DFT results

[HSE06] C9H11Br2NO2 in P-1: calculated least direct gap = 4.08 eV, calculated band gap with spin-orbit coupling = 4.08 eV
[HSE06] S3Se3ThZr2 in P31m: calculated least direct gap = 2.35 eV, calculated band gap with spin-orbit coupling = 1.93 eV
[HSE06] F6Fr2NaSb in Fm-3m: calculated least direct gap = 5.65 eV, calculated band gap with spin-orbit coupling = 5.15 eV, calculated least direct gap with spin-orbit coupling = 5.52 eV
[r2SCAN+rVV10] C12H13N3 in P-1: calculated least direct gap = 2.56 eV
[HSE06] C34H26 in P-1: calculated least direct gap = 2.57 eV, calculated band gap with spin-orbit coupling = 2.41 eV
[HSE06+D3] Sb2Se2Te in R3m: calculated least direct gap = 0.47 eV, density = 6.53 g/cm³, energy above competing phases = 7 meV/atom
[HSE06] Co3NbO8 (cobalt niobium oxide) in Cc: calculated least direct gap = 2.23 eV
[HSE06] C10H16O5 in P-1: calculated least direct gap = 5.88 eV, calculated band gap with spin-orbit coupling = 5.81 eV
[r2SCAN+rVV10] Rb3AlP2 in Ibam: calculated least direct gap = 0.88 eV
[vdW-DF-cx] scheelite-type zirconium germanate: calculated least direct gap = 4.05 eV
[HSE06] Ag2MgScF7 (silver magnesium scandium fluoride) in Imm2: calculated least direct gap = 4.20 eV
[HSE06] BiCoIrO6 (bismuth cobalt iridium oxide) in P42nm: calculated least direct gap = 1.03 eV